DFT results

Within DFT-r2SCAN, GaMoCo2 [Fm-3m] is found to have a formation energy of -0.08 eV/atom.

Within r2SCAN+rVV10, RuPSe [P2_1/c] is found to have a density of 7.17 g/cm³, an energy above competing phases of 154 meV/atom and a cohesive energy of 4.87 eV/atom. When it is measured, the density is 7.14 g/cm³ (arsenopyrite type, 298 K, X-ray density).

Within DFT-r2SCAN, Pt3LiB [P-62m] is found to have a formation energy of -0.55 eV/atom.

YKTe2 [R-3m] was studied in DFT-HSE06, where its calculated band gap equals 1.95 eV.